cubic Cs$_{2}$PbCl$_{6}$(110) deposited on cubic Cs$_{2}$SnCl$_{6}$(110), lattice match 2 was studied in r2SCAN+rVV10, where its work of separation equals 0.409 J/m², its shortest distance across equals 3.64 Å and its interface dipole equals -9.74e-06 eV.
Within r2SCAN+rVV10, BiInSeS2 [P21/m] is found to have an energy above hull of 110 meV/atom, a cohesive energy of 3.31 eV/atom, a density of 5.81 g/cm³ and a formation energy with spin-orbit coupling of -0.442 eV/atom.
Within r2SCAN+rVV10 shifted to the HSE06 gap, SrTeSe$_{2}$ [Pm, No. 6] is found to have a refractive index at long wavelengths of 3.35, an electronic permittivity of 11.2, a refractive index at 589 nm of 3.85, a birefringence at long wavelengths of 1.221, a birefringence at 589 nm of 2.287 and an onset of direct absorption at 1 per μm of 1.15 eV.
CaLaNi$_{10}$ [Pmmm, No. 47] was studied in r2SCAN + spin-orbit coupling, where its magnetic anisotropy constant equals 0.50 MJ/m³, its magnetic anisotropy energy equals 0.051 meV per magnetic atom, its magnetic anisotropy field equals 4.2 T, its magnetic hardness parameter equals 2.68, its bound on the energy product equals 17 kJ/m³ and its spin magnetisation equals 0.29 T.
alpha-P$_{4}$S$_{3}$I$_{2}$ was studied in HSE06, where its computed band gap equals 2.9 eV.
Within r2SCAN+rVV10, Ag$_{2}$ZnCoS$_{3}$ [Cc, No. 9] is found to have a net moment of 0.0 μB per atom.
Sc$_{3}$SiSe$_{2}$ [Immm, No. 71] was studied in HSE06, where its volume equals 20 Å³ per atom.
Ti$_{2}$Sn [P6$_{3}$/mmc, No. 194] ((0001) biaxial strain, ε = -3%) was studied in HSE06, where its lowest optical phonon at the zone centre (negative if imaginary) equals 80.61 cm⁻¹.
Within r2SCAN+U, MgVF$_{6}$ [C2/m, No. 12] is found to have an energy of formation of -3.3 eV per atom.
The (110) surface of Fe$_{5}$Co [Cmmm, No. 65] was studied in r2SCAN, where its work function equals 4.2 eV.
Within r2SCAN, AgGe$_{2}$BO$_{6}$ [C2/c, No. 15] is found to have an elastic constant (C11) of 114 GPa, an elastic constant (C12) of 43.9 GPa, an elastic constant (C13) of 62.1 GPa, an elastic constant (C22) of 85.3 GPa, an elastic constant (C23) of 73.2 GPa and an elastic constant (C33) of 198 GPa.
PrRh4B4 [No. 137] was studied in r2SCAN, where its mean Bader basin volume (Pr) equals 16.7 Å³, its mean Bader basin volume (Rh) equals 14.8 Å³ and its mean Bader basin volume (B) equals 8.0 Å³.
Within r2SCAN+rVV10 with HSE06 band edges, a Se vacancy defect (VSe) in 3R-MoSeS [R3m, No. 160] is found to have a transition level above valence band (0/-1) of 0.74 eV, a transition level below conduction band (0/-1) of 0.62 eV, a transition level above valence band (-1/-2) of 1.21 eV and a transition level below conduction band (-1/-2) of 0.16 eV.
Bi$_{3}$Se$_{3}$O$_{2}$ [I4/mmm, No. 139] was studied in rev-vdW-DF2, where its energy of formation equals -0.8 eV per atom.
Within r2SCAN+rVV10, Sb$_{5}$Se [Imm2, No. 44] is found to have a resistivity times mean free path along worst axis of 67.3 ×10⁻¹⁶ Ω m².
Ru2PtCuAl2 [Cmmm] was studied in WC, where its density of states within about 0.2 eV of the Fermi level equals 0.880 states/eV per atom.